Computed values

formula  functional  unit-cell volume [Å³]  number of atoms in the cell
A15 PtNb₃  DFT (PBEsol)  135.2  8